{"compound": "HfSn2S6", "space_group": "P-31m", "system": "Ga on Sn's site", "method": "the study of a defect (r²SCAN+rVV10, along one configuration coordinate)", "remark": "relaxed again to a c axis 13% shorter than its try's", "width of the acceptor-related luminescence band at room temperature [eV]": 0.47, "defect electron-phonon coupling strength (Huang-Rhys S)": 30.7}